Simulation summary

Compound	Symmetry	Theory	Result
Sn4TeSe3	Pm, no. 6	the study of doping limits (r2SCAN+rVV10, against HSE06's band edges)	n-type doping limit below the conduction band minimum 0.18 eV; E_F − E_V at the p-type doping limit -0.47 eV
Mg2TeO5	C2/c, no. 15	the study of doping limits (r2SCAN, against HSE06's band edges)	n-type doping limit below the conduction band minimum 0.55 eV; E_F − E_V at the p-type doping limit 1.37 eV
magnesium zinc sulfide MgZn2S3	Cmc2_1, no. 36	the study of doping limits (r2SCAN, against HSE06's band edges)	n-type doping limit below the conduction band minimum 0.28 eV; E_F − E_V at the p-type doping limit -0.03 eV; max(n-type doping limit below CBM, p-type doping limit above VBM) 0.28 eV
magnesium mercury telluride MgHgTe2	R3m, no. 160	the study of doping limits (r2SCAN+rVV10, against HSE06's band edges)	n-type doping limit below the conduction band minimum -0.29 eV; E_F − E_V at the p-type doping limit 0.04 eV
strontium beryllium nitride Sr2BeN2	I4/mmm, no. 139	the study of doping limits (r2SCAN, against HSE06's band edges)	n-type doping limit below the conduction band minimum -0.83 eV; E_F − E_V at the p-type doping limit -0.13 eV; max(n-type doping limit below CBM, p-type doping limit above VBM) -0.13 eV
magnesium gallium tin nitride MgGa2SnN4	I-42m, no. 121	the study of doping limits (r2SCAN, against HSE06's band edges)	n-type doping limit below the conduction band minimum 0.24 eV; E_F − E_V at the p-type doping limit 1.48 eV; max(n-type doping limit below CBM, p-type doping limit above VBM) 1.48 eV
magnesium zinc telluride MgZn2Te3	Cc, no. 9	the study of doping limits (r2SCAN, against HSE06's band edges)	n-type doping limit below the conduction band minimum 0.37 eV; E_F − E_V at the p-type doping limit -0.22 eV